First-principles data

Zn3As2 (space group Pn-3m) by DFT-r2SCAN → cell volume V (10 atoms) 200.9 Å³
monoclinic K2O4TlY (space group P2/m) by DFT-r2SCAN → cell volume V (Z = 1) 127.5 Å³, volume per atom 15.94 Å³
In2GaSb3 (space group C2/c) by DFT-r2SCAN → cell volume V (24 atoms) 641.0 Å³, volume per atom 26.71 Å³
rhombohedral B2CPu (space group R-3m) by PET-OMat-S (machine-learned potential) → cell volume V (hexagonal axes, Z = 9) 401.1 Å³
Mg2Pt4Pd2B (space group I4/mmm) by DFT-PBEsol → cell volume V 259.4 Å³, number of formula units Z 2
monoclinic Al2Fe3Nb (space group C2/m) by DFT-r2SCAN → cell volume V (24 atoms) 317.0 Å³, volume per atom 13.21 Å³
tetragonal Er2NiO5Sr (space group P4/mbm) by PBE+U → cell volume V 233.6 Å³, number of formula units Z 2
MgHgIrCu3 (space group R3m) by PET-MAD-S 1.6 (machine-learned potential) → cell volume V (hexagonal axes, Z = 3) 264.2 Å³
tetragonal MoNi (space group P4/mmm) by SevenNet-0 (machine-learned potential) → cell volume V 26.56 Å³, number of formula units Z 1
rhombohedral F6FeK (space group R-3) by PET-OMat-S (machine-learned potential) → cell volume V (hexagonal axes, Z = 3) 365.4 Å³
orthorhombic CoSc2Sn2 (space group Ibam) by DFT-r2SCAN → cell volume V (Z = 4) 424.0 Å³
CuAu3 (space group I4/mmm) by DFT-r2SCAN → cell volume V (Z = 2) 129.2 Å³
monoclinic Fe2Mn3Ni20Sc5 (space group C2) by DFT-r2SCAN → cell volume V 754.8 Å³, number of formula units Z 2, volume per atom 12.58 Å³
hexagonal MoN2Ta (space group P-6m2) by optB88-vdW → cell volume V 42.54 Å³, number of formula units Z 1
tetragonal O4SiSn (space group P-42_1m) by DFT-PBE → cell volume V 122.2 Å³, number of formula units Z 2
TiSiC2 (space group P63mc) by DFT-PBE → cell volume V (8 atoms) 94.58 Å³